Simulation summary

Task: estimate the DFT-HSE06 result for C4H12N14O2 (P21/c).
Answer: calculated minimum direct energy gap 4.62 eV and calculated band gap in the presence of spin-orbit coupling 4.44 eV

Q: What does DFT-r2SCAN give for Gd4B4O11F2 (C2/c, No. 15) (temp. 300 K)?
A: The wavenumber below which vibrational modes carry 50% of the heat current is 50 cm^-1 and the wavenumber below which vibrational modes carry 90% of the heat current is 301 cm^-1.

Q: What does DFT-r2SCAN give for SrMg6Ga2 (P4/mmm)?
A: The imaginary part of the interband dielectric function at 0.5 eV is 77, the imaginary part of the interband dielectric function at 0.75 eV is 51, the imaginary part of the interband dielectric function at 1 eV is 34, the imaginary part of the interband dielectric function at 1.25 eV is 37, the imaginary part of the interband dielectric function at 1.5 eV is 34 and the imaginary part of the interband dielectric function at 2 eV is 23.

Q: What does r²SCAN+rVV10 and r²SCAN give for Pd2GeO6 (C2/m, No. 12)?
A: The conduction-band Fröhlich electron–phonon coupling constant is 0.775, the electron polaron binding energy Ep is 54 meV, the effective mass of the electron polaron is 1.2 m_e, the valence-band Fröhlich constant is 1.30, the polaron binding energy Ep (holes) is 91 meV and the hole-polaron mass m_pol is 3.5 m_e.

Q: What does HSEsol give for ZrSnO4 (Cmmm)?
A: The magnetic moment per atom is 0.00 Bohr magnetons per atom.

Task: estimate the DFT-r2SCAN result for Ba2MgAg3Zn4 (P-4m2, No. 115).
Answer: imaginary part of the interband dielectric function at 3 eV 5.8 and imaginary part of the interband dielectric function at 5 eV 3.5

Task: estimate the DFT-r2SCAN result for ScRu4B4 (I4_1/acd, No. 142).
Answer: mean atomic volume 11.2 Å3/atom

Q: What does DFT-r2SCAN give for SrRuTeO6 (P312, No. 149) (temp. 300 K)?
A: The lattice thermal conductivity κL in the a direction is 5.8 W/(m K), the b-direction phonon thermal conductivity kph is 5.8 W/(m K) and the lattice thermal conductivity along the c axis is 3.0 W/(m K).

Task: estimate the optB86b-vdW result for YAlCO (R-3m, No. 166).
Answer: mean atomic volume 13.3 Å3/atom

Q: What does DFT-r2SCAN give for SrZn2Ge2 (C2/m)?
A: The unsigned quadrupole coupling constant (QCC) of Zn is 4.40 MHz, the highest ν_NQR(Zn) is 1.18 MHz, the electric field gradient Vzz at Ge is 8.39 ×10²¹ V/m², the EFG asymmetry parameter η at the Ge site is 0.23, the unsigned quadrupole coupling constant (QCC) of Ge is 39.8 MHz and the highest ν_NQR(Ge) is 6.60 MHz.

Q: What does DFT-r2SCAN give for tetragonal red lead?
A: The electron density-of-states effective mass is 0.40 m_e, the effective density of states in the conduction band at 300 K is 6.4e+18 cm^-3, the energy offset of the second conduction band from the first is 0.96 eV, the hole mass is 1.7 m_e, the valence-band density-of-states effective mass is 3.2 m_e and the NV (300 K) is 1.4e+20 cm^-3.

Task: estimate the DFT-r2SCAN result for MgZnTi2O6 (R3, No. 146) (remark: signs depend on the cell's orientation).
Answer: linear electrooptic coefficient r33 (electronic only) -0.42 pm/V, linear electrooptic coefficient r11 (electronic only) -0.35 pm/V, linear electrooptic coefficient r41 (electronic only) 0.00 pm/V, linear electrooptic coefficient r13 (electronic only) -0.12 pm/V, linear electrooptic coefficient r22 (electronic only) 0.22 pm/V and linear electrooptic coefficient r51 (electronic only) -0.15 pm/V